DFT results

Q: What does DFT (r2SCAN) give for tetragonal ZnMnHf$_{2}$ (P4/mmm, no. 123)?
A: The Hf spin moment magnitude (with SOC) is 0.38 μB, the Mn spin moment magnitude (with SOC) is 3.20 μB and the total spin magnetization with SOC is 1.81 μB per formula unit.

Task: estimate the DFT (r2SCAN) result for Na3MnSb2Se6 (C2/m).
Answer: Mn spin moment magnitude (with SOC) 4.39 μB and total spin magnetization with SOC 4.41 μB per formula unit